Simulation summary

rhombohedral PtRu2Y4 in #166; DFT-r2SCAN; N(E_F) with SOC 0.46 per eV per atom; cohesion energy calculated with SO coupling 5.36 eV per atom
monoclinic AuP2Sr2 in #12; r2SCAN+rVV10; N(E_F) with SOC 0.03 per eV per atom
BaAu4Sn in C2/m; DFT-r2SCAN; N(E_F) with SOC 0.39 per eV per atom
tetragonal Fe4Pt5 in #139; DFT-r2SCAN; N(E_F) with SOC 0.75 per eV per atom; cohesion energy calculated with SO coupling 5.14 eV per atom
tetragonal CuGa2Ir4Sc in #123; DFT-r2SCAN; N(E_F) with SOC 0.35 per eV per atom
monoclinic AlAu4Ba in #12; DFT-r2SCAN; N(E_F) with SOC 0.31 per eV per atom
cubic CoCuHfSc in #216; DFT-r2SCAN; N(E_F) with SOC 0.52 per eV per atom; cohesion energy calculated with SO coupling 4.89 eV per atom
orthorhombic Co2Te in #63; r2SCAN+rVV10; N(E_F) with SOC 0.63 per eV per atom
tetragonal NNiPtSr2 in #123; DFT-r2SCAN; N(E_F) with SOC 0.34 per eV per atom
monoclinic Au2Pd3Sc2 in #12; DFT-r2SCAN; N(E_F) with SOC 0.39 per eV per atom
orthorhombic La2Mg4NiPt in #38; DFT-r2SCAN; N(E_F) with SOC 0.54 per eV per atom; cohesion energy calculated with SO coupling 3.50 eV per atom
tetragonal BiCePd6 in #123; DFT-r2SCAN; N(E_F) with SOC 0.61 per eV per atom